Computed values

Crystal & Space group & Method & Result \\
\hline
Pb$_{4}$Ca$_{2}$Te$_{2}$Se$_{3}$S & No. 47 & r2SCAN & unit cell volume (12 atoms) 361.2 Å³ \\
ZnNiRhTa & No. 119 & r2SCAN & volume of the conventional unit cell (Z = 2) 109.8 Å³ \\
TaHfC$_{2}$ & No. 166 & MACE-MPA-0 (machine-learned potential) & unit cell volume (hexagonal axes) 140.8 Å³; number of atoms in the cell 12; volume per atom 11.73 Å³ \\
CaHgSi & Cmcm & r2SCAN & unit cell volume (12 atoms) 279.0 Å³ \\